Simulation summary

With r²SCAN+U, we obtain for rhombohedral Na<sub>4</sub>NiIn<sub>3</sub>O<sub>8</sub> (sodium nickel indium oxide) (R-3m, No. 166) a magnetic moment per atom of 0.1 μB per atom.
With r²SCAN, we obtain for orthorhombic NdRhGe (neodymium rhodium germanide) (Pnma, No. 62) a reflectivity at 450 nm of 46 %, a reflectivity at 550 nm of 47 %, a reflectivity at 633 nm of 45 % and a reflectivity at 650 nm of 44 %.
With r²SCAN, we obtain for tetragonal LaIrPdP<sub>2</sub> (lanthanum iridium palladium phosphide) (P4/nmm, No. 129) a mean atoms-in-molecules (AIM) basin volume for La of 19.7 Å³, a mean atoms-in-molecules (AIM) basin volume for Ir of 18.7 Å³, a mean atoms-in-molecules (AIM) basin volume for Pd of 17.6 Å³ and a mean atoms-in-molecules (AIM) basin volume for P of 15.9 Å³.
With r²SCAN with HSE06 band edges, we obtain for the strontium vacancy in orthorhombic BiSrO<sub>2</sub>Br (Cmcm, No. 63) an E<sub>ZPL</sub> (electron capture, initial charge -1) of 3.11 eV, a Franck–Condon shift for electron capture at charge -1 of 1.42 eV, a ⟨ħω⟩ (e⁻ capture, initial q = -1) of 48 meV, a HR factor S, lower limit (e⁻ capture, charge state -1) of 29.6, a classical CC-diagram barrier to nonradiative electron trapping by a defect of charge -1 of 0.51 eV and a luminescence band maximum for radiative capture of an electron by the defect with charge -1 of 1.70 eV.
Calculations on monoclinic Ca<sub>2</sub>Nb<sub>2</sub>O<sub>7</sub> (calcium niobium oxide) (C2/m, No. 12) with r²SCAN yield a compression modulus of 92 GPa.
With GAM, we obtain for tetragonal CaB<sub>2</sub>C<sub>2</sub>(100) (I4/mcm, No. 140) (thickness t = 5.3 Å) a surface energy per unit area of 1.9 J/m2.
With r²SCAN, we obtain for Sr3EuN2Cl2 (Cm) an EFG V<sub>zz</sub> (Eu) of 8.13 ×10²¹ V/m², an asymmetry parameter of the electric field gradient at Eu of 0.21, a modulus of the europium nuclear quadrupole coupling e²Qq/h of 177 MHz and a highest-frequency Eu NQR line of 52.8 MHz.
With r²SCAN, we obtain for Sr11Re4O24 (I41/a) a net spin magnetic moment including spin–orbit interaction of 1.87 μB per formula unit.
With r²SCAN, we obtain for monoclinic CuBaAs<sub>2</sub>O<sub>7</sub> (P2<sub>1</sub>/c, No. 14) a spacing between the uppermost valence band and the next one of like spin of 0.00 eV.
With HSE06+BSE, we obtain for fergusonite NbLuO<sub>4</sub> (remark: doubtful) a ground-state direct-exciton binding energy of 0.833 eV, an excitation energy of the lowest-lying bright excitonic state of 4.979 eV and a refractive index at 589 nm including excitonic effects of 2.240.
Calculations on triclinic PbLa<sub>7</sub>Cu<sub>16</sub>O<sub>32</sub> (lead lanthanum copper oxide) (P1, No. 1) with HSE (remark: the magnetic order is undecided) yield a magnetic moment per atom of 0.0 μB per atom.
Calculations on BeCdSn2SbAs3 (Cm) with MACE-MPA-0 (machine-learned potential) yield a formation enthalpy of -0.1 eV per atom.
Calculations on monoclinic Ba<sub>2</sub>IrS (barium iridium sulfide) (P2<sub>1</sub>/m, No. 11) with HSE yield a calculated band-gap energy (incl. SOC) of 0.00 eV.
With r²SCAN+rVV10, we obtain for monoclinic TiTl<sub>2</sub>Cl<sub>4</sub>F<sub>2</sub> (C2/m, No. 12) a mean atoms-in-molecules (AIM) basin volume for Tl of 28.4 Å³, a mean atoms-in-molecules (AIM) basin volume for Ti of 7.6 Å³, a mean atoms-in-molecules (AIM) basin volume for Cl of 26.7 Å³ and a mean atoms-in-molecules (AIM) basin volume for F of 15.1 Å³.
With r²SCAN, we obtain for tetragonal Zr-V-Ga compound Zr<sub>4</sub>VGa<sub>3</sub> (I4/mcm, No. 140) a modulus of the vanadium nuclear quadrupole coupling e²Qq/h of 5.35 MHz and a highest-frequency V NQR line of 1.15 MHz.
With r²SCAN+rVV10, we obtain for a HoS(100)/Ca<sub>3</sub>BN<sub>3</sub>(110) stack (remark: this method failed a lab check: work of separation) a work per unit area to separate the interface into two free surfaces of 0.93 J/m2.
Calculations on Ra2MnZn2As2O2 (I4/mmm) with r²SCAN yield a magnitude of the Mn spin magnetic moment with spin-orbit coupling of 4.03 Bohr magnetons.
With GGA-PBEsol, we obtain for orthorhombic SrMnCoAs<sub>2</sub> (strontium manganese cobalt arsenide) (F222, No. 22) a magnetic moment per atom of 0.0 μB per atom.
Calculations on a dilute Sn solute in CoPt3 (Pm-3m) with r²SCAN (remark: it replaces Co) yield a dissolution enthalpy under solute-saturated conditions of 0.46 eV and a volume change of 7.8 Å³ per solute atom.
With r²SCAN+U, we obtain for rhombohedral Co<sub>2</sub>GeO<sub>4</sub>(11-20) (R-3m, No. 166) (terminated by a half layer of CoO<sub>2</sub>, with CoGeO<sub>2</sub> beneath, from the bulk band edges) a surface IP of 6.2 eV.
Calculations on hexagonal Mg-Rh-Zn-In compound Mg<sub>3</sub>Rh<sub>2</sub>ZnIn<sub>3</sub> (P-62m, No. 189) with r²SCAN yield a G-modulus of 34.1 GPa, a modulus of elasticity of 90.1 GPa, a ν of 0.32, a density of 6.94 g cm⁻³, a K of 81.6 GPa and a universal anisotropy index (5G_V/G<sub>R</sub> + K<sub>V</sub>/K<sub>R</sub> − 6) of 0.24.
With r²SCAN+rVV10 with HSE06 band edges, we obtain for Fm-3m LuN(100) on Fm-3m YN(100) a valence band lineup (film measured from the substrate) of 0.101 eV and a conduction band lineup (film measured from the substrate) of 0.0999 eV.
With r²SCAN+rVV10, we obtain for triclinic C<sub>9</sub>H<sub>10</sub>N<sub>4</sub>O (P-1, No. 2) a 2p-projected electron count per N site in the occupied bands of 3.8 and a nitrogen 2p band centre (filled states only, valence band top at zero) of -4.92 eV.
With r²SCAN, we obtain for tetragonal HfNi<sub>4</sub>As<sub>2</sub> (hafnium nickel arsenide) (P4<sub>2</sub>/mnm, No. 136) a G-modulus of 64.5 GPa, a modulus of elasticity of 174 GPa, a ν of 0.35, a density of 10.3 g cm⁻³, a K of 190 GPa and a universal anisotropy index (5G_V/G<sub>R</sub> + K<sub>V</sub>/K<sub>R</sub> − 6) of 0.16.